Q: What does SevenNet-0 (machine-learned potential) give for TiV2Mn3 (P4/mmm)?
A: The conventional cell volume is 73.40 Å³ and the number of atoms in the cell is 6.

Q: What does r2SCAN meta-GGA give for PtSnO4 (I4/m, No. 87)?
A: The conventional cell volume is 1054 Å³ and the number of atoms in the cell is 48.

Task: estimate the r2SCAN meta-GGA result for HfTiIr2Si4 (Pm).
Answer: conventional cell volume 117.7 Å³ and number of formula units Z 1

Task: estimate the r2SCAN meta-GGA result for CsCdF3 (P63/mmc).
Answer: conventional cell volume 205.8 Å³ and number of atoms in the cell 10

Q: What does MACE-MPA-0 (machine-learned potential) give for Ag3Cu2 (P4/nmm, No. 129)?
A: The conventional cell volume (10 atoms) is 156.6 Å³ and the volume per atom is 15.66 Å³.

Task: estimate the DFT-LDA result for Ti2S2SeTe (P3m1).
Answer: conventional cell volume (6 atoms) 118.5 Å³

Task: estimate the DFT (PBEsol) result for CuCr2Se4 (Fd-3m).
Answer: conventional cell volume (Z = 8) 1069 Å³ and volume per atom 19.08 Å³

Task: estimate the SCAN+rVV10 result for Cu2VS4 (P-42m, No. 111).
Answer: conventional cell volume 141.3 Å³ and number of atoms in the cell 7

Task: estimate the DFT (PBE) result for InGa2N3 (Cmc21).
Answer: conventional cell volume 313.0 Å³ and number of formula units Z 4

Task: estimate the r2SCAN+D3(BJ)-ATM result for Sc2BiTe (C2/m, No. 12).
Answer: conventional cell volume 207.5 Å³ and number of atoms in the cell 8

Task: estimate the PET-MAD-S 1.6 (machine-learned potential) result for Zr2S (P-3m1, No. 164).
Answer: conventional cell volume 60.95 Å³ and number of atoms in the cell 3

Q: What does r2SCAN meta-GGA give for Hf2GeSi (Pmma, No. 51)?
A: The conventional cell volume is 139.7 Å³, the number of atoms in the cell is 8 and the volume per atom is 17.46 Å³.

Task: estimate the DFT (PBE) result for U4Re7Si6 (Im-3m, No. 229).
Answer: conventional cell volume (Z = 2) 561.0 Å³ and volume per atom 16.50 Å³

Task: estimate the r2SCAN-L result for Lu2SiSe (R-3m).
Answer: conventional cell volume (hexagonal axes) 276.7 Å³ and number of formula units Z 3

Task: estimate the r2SCAN+rVV10 result for LuAsO3 (R3m, No. 160).
Answer: conventional cell volume (hexagonal axes, Z = 3) 243.2 Å³ and volume per atom 16.21 Å³

Task: estimate the DFT-LDA result for TaCo3Al2 (P4/mmm, No. 123).
Answer: conventional cell volume (Z = 1) 70.51 Å³ and volume per atom 11.75 Å³

Task: estimate the r2SCAN+rVV10 result for HgReO3 (P21/m, No. 11).
Answer: conventional cell volume 175.7 Å³, number of formula units Z 2 and volume per atom 17.57 Å³

Task: estimate the DFT (PBEsol) result for hexagonal TbH3O3 (P63/m).
Answer: conventional cell volume 120.0 Å³ and number of atoms in the cell 14

Q: What does r2SCAN+rVV10 give for Te (R-3)?
A: The conventional cell volume (hexagonal axes, 18 atoms) is 623.2 Å³.

Task: estimate the r2SCAN meta-GGA result for La2CuSn6 (Amm2, No. 38).
Answer: conventional cell volume 487.2 Å³ and number of atoms in the cell 18

Task: estimate the r2SCAN meta-GGA result for Ba3MgSi8 (R32, No. 155).
Answer: conventional cell volume (hexagonal axes) 860.4 Å³ and number of formula units Z 3

Q: What does DFT (PBEsol) give for Cr4Al (I4/m, No. 87)?
A: The conventional cell volume (10 atoms) is 116.6 Å³.

Q: What does DFT (PBEsol) give for BaGe2 (P-3m1)?
A: The conventional cell volume is 80.72 Å³ and the number of formula units Z is 1.

Task: estimate the HSE06 hybrid DFT result for TiTaCr (Imma).
Answer: conventional cell volume 182.0 Å³ and number of atoms in the cell 12

Task: estimate the DFT (PBEsol) result for Ti4Al (Imma, No. 74).
Answer: conventional cell volume (20 atoms) 322.5 Å³

Task: estimate the r2SCAN+rVV10 result for AcAg2Bi2 (P4/nmm, No. 129).
Answer: conventional cell volume 280.1 Å³ and number of atoms in the cell 10

Task: estimate the r2SCAN+D4 result for C11H7N (P21, No. 4) (remark: doubtful: the cell isn't fully relaxed).
Answer: conventional cell volume 378.2 Å³, number of atoms in the cell 38 and volume per atom 9.953 Å³

Q: What does PET-OMat-S+D3(BJ) (machine-learned potential) give for SnMgO2 (P4/nmm)?
A: The conventional cell volume (Z = 2) is 115.6 Å³ and the volume per atom is 14.45 Å³.

Task: estimate the DFT (PBEsol) result for MoOCl2 (C2/m).
Answer: conventional cell volume (Z = 4) 320.6 Å³ and volume per atom 20.04 Å³

Task: estimate the rVV10 result for SiBr4 (I-42m, No. 121).
Answer: conventional cell volume 326.3 Å³ and number of formula units Z 2

Task: estimate the optB88-vdW result for InSe (R3m, No. 160).
Answer: conventional cell volume (hexagonal axes) 369.7 Å³ and number of atoms in the cell 12

Q: What does HISS+SOC give for CaSnSeO6 (P312)?
A: The conventional cell volume is 111.3 Å³, the number of formula units Z is 1 and the volume per atom is 12.37 Å³.